Calculated properties

| compound | space group | functional | remark | ΔE_H* (HSE06+D4) [eV] |
|---|---|---|---|---|
| (010) Ge2SeS surface | Pmc2_1, orthorhombic | the study of adsorption in HSE06+D4 (starting from r2SCAN+rVV10's structures) | at this coverage | 1.15 |